o-HfO2 [Pca21] was studied in r2SCAN, where its volume of the conventional unit cell equals 133.6 Å³ and its number of atoms in the cell equals 12.